Cl9Cu2PuRb3 (C2/m, monoclinic) by r2SCAN+rVV10 => absolute value of the spin moment μS at the Cu site (SOC included) 0.26 μB, absolute value of the spin moment μS at the Pu site (SOC included) 4.27 μB, net spin magnetisation including spin-orbit coupling 3.87 μB per formula unit